Crystal	Space group	Method	Reflectance (450 nm) [%]	Reflectance (550 nm) [%]	Reflectance (633 nm) [%]	Reflectance (650 nm) [%]
Co2SiSr	#166	r²SCAN	46	50	55	58
Ir3MgZr2	#123	r²SCAN	48	51	57	57